Calculated properties

HSE06 run on Sr2LaTaN4 (strontium lanthanum tantalum nitride) (Pmn21) finished: theoretical least direct gap = 2.80 eV, theoretical band gap with spin-orbit coupling = 2.77 eV, theoretical least direct gap with spin-orbit coupling = 2.80 eV
rVV10 run on W2S3Te (P2/m), sheet, 1 layer finished: cleavage energy = 0.47 J/m2
r2SCAN run on Zn2ScSbO6 (R3) finished: electron density of states mass = 0.35 m_e, effective density of conduction states at 300 K = 5.1e+18 per cm³, distance to the next conduction band = 2.13 eV, hole mass = 4.2 m_e, hole density of states mass = 8.3 m_e, effective density of valence states at 300 K = 6e+20 per cm³
r²SCAN+U run on BaYCr2O8 (barium yttrium chromium oxide) (C2) finished: log moment slope with log volume = 0.13, hydrostatic bulk modulus = 53.5 GPa
r2SCAN run on Fr2(NO2)(NO3) (Ima2) finished: theoretical band gap = 2.86 eV
r2SCAN run on LaZn3Ga4 (P4/mmm) finished: width of hyperbolic range = 0.00 eV, mean interband ε2 from 800 to 2500 nm = 49
r²SCAN shifted to the HSE06 gap run on CaNb2N4 (calcium niobium nitride) (Cmcm) finished: theoretical onset above band gap = 0.63 eV, onset of direct absorption at 10 per μm = 2.10 eV, direct absorption at 589 nm = 10 per μm, efficiency of an ideal solar cell 0.5 μm thick by direct absorption = 15.8 %
r2SCAN run on Nb2NiS4 (niobium nickel sulfide) (Pnnm) finished: states at the Fermi level per eV per atom of its element (Ni 3d) = 0.070, states at the Fermi level per eV per atom of its element (Nb 4d) = 0.057, states at the Fermi level per eV per atom of its element (S 3p) = 0.012
r²SCAN+D3(BJ) run on HfSn2S6 (R-3), at 1 GPa (remark: without LO-TO splitting) finished: highest zone-center phonon = 336 cm-1
DD-RSH-CAM with spin-orbit coupling run on Cs3TaO4 (cesium tantalum oxide) (Pnma) finished: theoretical band gap = 7.31 eV
PBEsol run on ZrTi3O8 (zirconium titanium oxide) (Pm) finished: volume = 12.1 Å³/atom
r²SCAN+U run on MgMn2O4 (magnesium manganite) (I41/a) finished: largest spin moment within a sphere = 3.33 μB, mean spin splitting in the top 1 eV of filled states = 0.175 eV, mean spin splitting in the bottom 1 eV of empty states = 0.11 eV, best other order less best altermagnet = 0.7 meV per magnetic atom